Computed values

We ran WC on beryllium zinc telluride (BeZnTe2) [P-4m2] (remark: doubtful: it includes the strain energy of another functional's geometry) and found that its energy of mixing from ZnTe and BeTe in the F-43m structure is 18.41 meV/atom.